Simulation summary

crystal & space group & method & remark & result \\
\hline
Sr2Ru3O8 & C2/m & PBEsol & doubtful & conventional cell volume (26 atoms) 350.2 Å³; volume per atom 13.47 Å³ \\
Hf-Rh-In compound Hf₄RhIn & P4/mmm & r²SCAN & - & volume of the unit cell (Z = 1) 121.7 Å³; volume per atom 20.29 Å³ \\
TlCl (thallium(I) chloride) & Fm3̄m & PBEsol+SOC & - & volume of the conventional unit cell (8 atoms) 252.0 Å³ \\
BiPO₄ (bismuth phosphate) & Pbcn & r²SCAN & - & volume of the unit cell (Z = 4) 293.8 Å³ \\
orthorhombic perovskite CaCrO₃ & - & r2SCAN+U & - & unit cell volume (Z = 4) 209.6 Å³ \\
PbAlO₃ (lead aluminum oxide) & Pm3̄m & HSE06 & - & conventional cell volume (Z = 1) 52.36 Å³ \\
WHfS₃Se & P3m1 & LDA & - & volume of the conventional unit cell (6 atoms) 115.4 Å³ \\
Y-Pt-Ga compound YPt₃Ga₄ & P4/mmm & r2SCAN+SOC & - & volume of the unit cell (8 atoms) 144.8 Å³ \\